Simulation summary

rock-salt CoO in Fm-3m | rVV10 (remark: the mean of the levels into which its lower symmetry splits it; the same as its TO mode, since it is a metal in this method) | LO phonon at Γ 344 cm⁻¹ [expt.: zone-centre LO phonon = 546 cm⁻¹]